| crystal | symmetry | method | result |
|---|---|---|---|
| TiBaBO4F | P1 | a learned potential, harmonic, on a structure that the potential relaxed and DFT didn't | lowest Γ-point optical phonon frequency from a machine-learned potential (negative if imaginary) 106 cm-1; maximum phonon frequency at Γ from a machine-learned interatomic potential (no NAC) 1262 cm-1; lowest cell-doubling zone-boundary phonon frequency (MLIP, imaginary modes shown as negative) 30 cm-1; largest imaginary phonon frequency from a machine-learning potential (given as negative, 0 if none) 0 cm-1; highest phonon frequency from a machine-learned interatomic potential 1430 cm-1; average vibrational frequency calculated with a machine-learned force field 443 cm-1 |
| NaGdFe2Ti4O12 | P42mc | a learned potential, harmonic, on a structure that the potential relaxed and DFT didn't | lowest Γ-point optical phonon frequency from a machine-learned potential (negative if imaginary) 80 cm-1; maximum phonon frequency at Γ from a machine-learned interatomic potential (no NAC) 809 cm-1; lowest cell-doubling zone-boundary phonon frequency (MLIP, imaginary modes shown as negative) 71 cm-1; largest imaginary phonon frequency from a machine-learning potential (given as negative, 0 if none) 0 cm-1; highest phonon frequency from a machine-learned interatomic potential 830 cm-1; average vibrational frequency calculated with a machine-learned force field 354 cm-1 |
| Re2RuZn2P3 | Pm | PET-MAD, harmonic, on a structure that the potential relaxed and DFT didn't | lowest Γ-point optical phonon frequency from a machine-learned potential (negative if imaginary) -28 cm-1; maximum phonon frequency at Γ from a machine-learned interatomic potential (no NAC) 590 cm-1; lowest cell-doubling zone-boundary phonon frequency (MLIP, imaginary modes shown as negative) -28 cm-1; largest imaginary phonon frequency from a machine-learning potential (given as negative, 0 if none) -28 cm-1; highest phonon frequency from a machine-learned interatomic potential 590 cm-1 |